DFT results

We ran HSE06 with spin-orbit coupling on cubic Zr3Pt4Sb4 in #215 and found that its minimum direct gap minus fundamental gap from HSE06 with spin-orbit coupling is 0.05 eV and its HSE06 energy gap without minus with spin-orbit interaction is 0.12 eV.
When monoclinic KNbAs2 in #15 is calculated with HSE06 with spin-orbit coupling, the minimum direct gap minus fundamental gap from HSE06 with spin-orbit coupling is 0.12 eV and the HSE06 energy gap without minus with spin-orbit interaction is 0.00 eV.